Computed values

| Compound | Symmetry | Method | Volume [Å³ per atom] |
|---|---|---|---|
| Pd2PtCd | Cmmm, no. 65 | r²SCAN | 15.8 |